First-principles data

monoclinic Rb2MoO4 by HSE06 hybrid DFT → calculated minimum direct energy gap 6.11 eV
CoNiCuSn (#47) by DFT (PBEsol) → calculated density 9.827 g/cm³, average nearest-neighbor distance 2.574 Å, average nearest-neighbor distance around Ni (CN = 12) 2.620 Å, average nearest-neighbor distance around Co (CN = 12) 2.620 Å
ReBr2Cl2 (C2/m) by r²SCAN+rVV10 shifted to the HSE06 gap → n_∞ 2.44, optical permittivity ε_opt 5.94, refractive index at 589 nm 2.75, static electronic birefringence 0.316, birefringence Δn at 589 nm 0.494, direct absorption edge (α = 1 μm⁻¹) 2.38 eV
Sc3CoGa3Si2 (#189) by r2SCAN meta-GGA → average imaginary part of the interband relative permittivity (800–2500 nm) 17